| crystal | theory | remark | log10 doping limit (cm⁻³) |
|---|---|---|---|
| GaAs containing 10^17.4 Be atoms/cm³, grown at 600 °C and anion richness 0.5 (0 = anion-poor, 1 = anion-rich) | Our DFT code (r²SCAN) | in holes, at the solubility limit | 20.37 |
| GaAs, doped with 10^19.3 cm⁻³ Zn, grown at 900 °C with anion share 0.8 | HSE (33% exact exchange) defect energies in mass action | in holes, at the solubility limit | 20.04 |
| GaAs, doped with 10^18 cm⁻³ Zn, grown at 650 °C with anion share 0.3 | Our DFT code (r²SCAN) | in holes, at the solubility limit | 20.16 |
| GaSb containing 10^18.5 Cd atoms/cm³, grown at 520 °C and anion richness 0.5 (0 = anion-poor, 1 = anion-rich) | VASP (PBEsol with hybrid band edges) | in holes, at the solubility limit | 19.47 |
| Ge, doped with 10^20.5 cm⁻³ Ga, grown at 900 °C | HSE (25% exact exchange in Si, 33% in Ge) defect energies with mass action | in holes, at the solubility limit | 20.72 |
| solid solution of 10 mol% CdTe in ZnTe, P-doped at a level of 10^20 cm⁻³, grown under hydrogen (10^−1 bar, 650 °C, anion share 0) and thermally annealed at 400 °C | VASP (PBEsol) | in holes, at the solubility limit | 19.90 |
| BAs, doped with 10^18.5 cm⁻³ Be, grown at 900 °C with anion share 0.25 and 10^−3 bar of hydrogen, annealed at 575 °C | VASP (PBEsol with hybrid band edges) | in holes, at the solubility limit | 19.22 |
| ZnTe containing 10^16.9 Cu atoms/cm³, grown at 600 °C and anion richness 0.93 (0 = anion-poor, 1 = anion-rich) | VASP (PBEsol with hybrid band edges) | in holes, at the solubility limit | 18.22 |
| 46% GaAs-alloyed GaSb:Be (N_Be = 10^19.62 cm⁻³, T_growth = 700 °C, anion share = 0.59) | Our DFT code (r²SCAN) | in holes, at the solubility limit | 20.54 |
| 15% MoSe2-alloyed MoS2:Ti (N_Ti = 10^20.52 cm⁻³, T_growth = 1100 °C, anion share = 0.8) | VASP (PBEsol with hybrid band edges) | in holes, at the solubility limit | 17.00 |
| WS2 containing 10^19.8 Nb atoms/cm³, grown at 1100 °C and anion richness 0.65 (0 = anion-poor, 1 = anion-rich) | Our DFT code (r²SCAN) | in holes, at the solubility limit | 20.78 |
| Si, doped with 10^20.2 cm⁻³ Ga, grown at 650 °C | VASP (PBEsol with hybrid band edges) | in holes, at the solubility limit | 18.63 |
| GaSb grown in a hydrogen ambient (10^−1 bar, 700 °C, anion share 0.65) with Zn at a doping level of 10^19.9 cm⁻³ and given a post-growth anneal at 400 °C | VASP (PBEsol with hybrid band edges) | in holes, at the solubility limit | 20.38 |
| 4H-SiC, doped with 10^19.5 cm⁻³ Al and 10^19.5 cm⁻³ Sn, grown at 2175 °C with anion share 0.5 | VASP (PBEsol) | in holes, at the solubility limit | 20.61 |
| 20% MoS2-alloyed WS2:Ta (N_Ta = 10^20.55 cm⁻³, T_growth = 1025 °C, anion share = 0.7) | VASP (PBEsol) | in holes, at the solubility limit | 20.95 |
| BP containing 10^18.87 Be atoms/cm³, grown at 1100 °C and anion richness 0.33 (0 = anion-poor, 1 = anion-rich) | VASP (PBEsol with hybrid band edges) | in holes, at the solubility limit | 18.90 |
| SnS, doped with 10^18.6 cm⁻³ Na, grown at 400 °C with anion share 0.7 | Our DFT code (r²SCAN) | in holes, at the solubility limit | 20.32 |
| solid solution of 40 mol% AlSb in GaSb, Ge-doped at a level of 10^19.35 cm⁻³, grown under hydrogen (10^−4 bar, 695 °C, anion share 0) and thermally annealed at 350 °C | Our DFT code (r²SCAN) | in holes, at the solubility limit | 20.58 |
| GaP containing 10^17.24 Zn atoms/cm³, grown at 710 °C and anion richness 0.5 (0 = anion-poor, 1 = anion-rich) | HSE (33% exact exchange) defect energies in mass action | in holes, at the solubility limit | 18.55 |
| MgSe containing 10^17.65 Li atoms/cm³, grown at 680 °C and anion richness 1 (0 = anion-poor, 1 = anion-rich) | VASP (PBEsol) | in holes, at the solubility limit | 13.50 |
| GaSe containing 10^18.25 Cd atoms/cm³, grown at 650 °C and anion richness 1 (0 = anion-poor, 1 = anion-rich) | VASP (PBEsol) | in holes, at the solubility limit | 17.45 |
| 10^19 cm⁻³ P-doped CuGaSe2 from growth at 850 °C, Cu share 1 and anion share 0.5 | VASP (PBEsol with hybrid band edges) | in holes, at the solubility limit | 18.06 |
| 4H-SiC, doped with 10^17.9 cm⁻³ Al, grown at 2200 °C with anion share 0.8 | VASP (PBEsol with hybrid band edges) | in holes, at the solubility limit | 17.88 |
| ZnTe with dopant densities of 10^18.3 cm⁻³ for P and 10^17 cm⁻³ for Cl after growth at 625 °C with anion share 0.8 | Our DFT code (r²SCAN) | in holes, at the solubility limit | 19.07 |